First-principles data

Task: estimate the MACE-MPA-0 (machine-learned potential) result for GaYBi2 [P3m1].
Answer: unit cell volume (Z = 1) 153.2 Å³

Task: estimate the r2SCAN+rVV10 result for CsK2ScV2O8 [P-3m1].
Answer: unit cell volume (14 atoms) 220.6 Å³ and volume per atom 15.76 Å³

Task: estimate the r2SCAN+rVV10 result for Sn2P2BrCl [P21].
Answer: unit cell volume 320.6 Å³, number of formula units Z 2 and volume per atom 26.72 Å³

Task: estimate the DFT (r2SCAN) result for Sc2Ta2C3 [C2/m].
Answer: unit cell volume (14 atoms) 189.4 Å³ and volume per atom 13.53 Å³

Task: estimate the MS2 result for AgAl5Te8 [F-43m].
Answer: unit cell volume (56 atoms) 1545 Å³

Task: estimate the r2SCAN+rVV10 result for Ba2Ge [Pnma].
Answer: unit cell volume (12 atoms) 456.7 Å³ and volume per atom 38.06 Å³

Task: estimate the OFR2 result for InBiS2 [P2/c].
Answer: unit cell volume 202.3 Å³ and number of atoms in the cell 8

Task: estimate the DFT (r2SCAN) result for BaSrIrH5 [Imm2].
Answer: unit cell volume (Z = 2) 243.2 Å³

Task: estimate the DFT-PBE result for delta-H3AlO3.
Answer: unit cell volume (28 atoms) 193.5 Å³

Task: estimate the PET-OMAD-S (machine-learned potential) result for Ca2CuSi [Fm-3m].
Answer: unit cell volume (16 atoms) 344.1 Å³

Task: estimate the DFT-PBEsol result for HfTi2CuAu2Al3 [Amm2].
Answer: unit cell volume (18 atoms) 294.5 Å³ and volume per atom 16.36 Å³

Task: estimate the hybrid DFT (HSE06) result for SrZnSi2O6 [R-3].
Answer: unit cell volume (hexagonal axes, 30 atoms) 361.5 Å³ and volume per atom 12.05 Å³